{"compound": "CrFeIr", "space_group": "#187", "method": "DFT (r2SCAN)", "magnitude of the Cr spin magnetic moment with spin-orbit coupling [μ_B]": 2.51, "magnitude of the Fe spin magnetic moment with spin-orbit coupling [μ_B]": 2.83}
{"compound": "Na4Pu3VS8", "space_group": "#166", "method": "DFT (r2SCAN)", "magnitude of the Pu spin magnetic moment with spin-orbit coupling [μ_B]": 4.37, "magnitude of the V spin magnetic moment with spin-orbit coupling [μ_B]": 2.38, "net μ_spin (SOC) [μB per formula unit]": 16.56}
{"compound": "Na2SrUTe4", "space_group": "#119", "method": "r2SCAN+rVV10", "magnitude of the U spin magnetic moment with spin-orbit coupling [μ_B]": 2.08}
{"compound": "Na2UPu2S6", "space_group": "#12", "method": "r2SCAN+rVV10", "magnitude of the U spin magnetic moment with spin-orbit coupling [μ_B]": 1.82, "magnitude of the Pu spin magnetic moment with spin-orbit coupling [μ_B]": 4.53, "net μ_spin (SOC) [μB per formula unit]": 11.60}
{"compound": "NaCuUSe3", "space_group": "Cmcm", "method": "DFT (r2SCAN)", "magnitude of the U spin magnetic moment with spin-orbit coupling [μ_B]": 1.93, "net μ_spin (SOC) [μB per formula unit]": 1.89}
{"compound": "Cm2S3", "space_group": "Pnma", "method": "DFT (r2SCAN)", "abs(ms) on Cm (SOC) [μ_B]": 6.55}
{"compound": "NaThCoH6", "space_group": "F-43m", "method": "DFT (r2SCAN)", "magnitude of the Co spin magnetic moment with spin-orbit coupling [μ_B]": 1.34}
{"compound": "CrMn2SnN", "space_group": "#123", "method": "DFT (r2SCAN)", "magnitude of the Cr spin magnetic moment with spin-orbit coupling [μ_B]": 2.64, "magnitude of the Mn spin magnetic moment with spin-orbit coupling [μ_B]": 3.34}